First-principles data

[r2SCAN meta-GGA] Sc3Se2 (Pnma): conventional cell volume (Z = 4) = 399.6 Å³
[r2SCAN+rVV10] Rh3P2 (P-4m2): volume of the unit cell = 68.85 Å³, number of formula units Z = 1
[DFT (PBEsol)] TiIrRuSn (I-4m2): cell volume V (Z = 2) = 122.8 Å³
[DFT-LDA] In2Ga3P5 (R3m): cell volume V (hexagonal axes) = 652.5 Å³, number of formula units Z = 3
[r2SCAN meta-GGA] Yb2Co3Ga9 (Cmcm): volume of the conventional unit cell (56 atoms) = 857.9 Å³
[LAK] VF3Cl (Pm-3m): volume of the conventional unit cell = 62.61 Å³, number of formula units Z = 1
[DFT (PBEsol)] AuCd5 (P-62m): volume of the unit cell = 116.8 Å³, number of formula units Z = 1
[r2SCAN meta-GGA] LaOBr (P4/nmm): volume of the conventional unit cell = 131.0 Å³, number of formula units Z = 2
[DFT-LDA] LaSnN (P4/nmm): unit cell volume = 141.4 Å³, number of atoms in the cell = 6
[r2SCAN meta-GGA] K3NaRu2O8 (C2/c): volume of the conventional unit cell (56 atoms) = 924.0 Å³
[DFT (PBEsol)] PtCoNi6 (Pmm2): conventional cell volume = 88.53 Å³, number of formula units Z = 1
[r2SCAN meta-GGA] Ba2AuO2F (R-3m): cell volume (hexagonal axes, 18 atoms) = 401.1 Å³, volume per atom = 22.28 Å³
[r2SCAN meta-GGA] HgCd3Se4 (P-43m): volume of the unit cell (8 atoms) = 232.1 Å³
[r2SCAN+SOC] PdTl2F6 (Fm-3m): unit cell volume = 622.2 Å³, number of atoms in the cell = 36
[HSE06 hybrid DFT] cubic KNbO3: unit-cell volume = 63.05 Å³, number of formula units Z = 1
[r2SCAN meta-GGA] SrTh3N4 (R-3m): volume of the conventional unit cell (hexagonal axes, Z = 3) = 426.0 Å³
[MACE-MPA-0 (machine-learned potential)] Ca2ScSe3 (C2/m): volume of the unit cell (12 atoms) = 290.4 Å³
[r2SCAN+D3(BJ)] carobbiite (KF): volume of the unit cell (Z = 4) = 147.7 Å³
[MS-B86bl] Ti6In2N (P4/mmm): volume of the conventional unit cell (9 atoms) = 146.1 Å³
[WC] Hf2O (P-3m1): volume of the unit cell (3 atoms) = 45.33 Å³
[PET-OMat-S (machine-learned potential)] BaSrHgP2 (Cmc2_1): cell volume (Z = 4) = 583.0 Å³
[r2SCAN+rVV10] Sr2PtGa (R3m): unit cell volume (hexagonal axes) = 399.6 Å³, number of formula units Z = 3
[PET-OMat-S (machine-learned potential)] D022 NbNi3: unit cell volume (8 atoms) = 99.13 Å³, volume per atom = 12.39 Å³
[N12] Cs3BrI2 (P-3m1): volume of the unit cell (6 atoms) = 335.3 Å³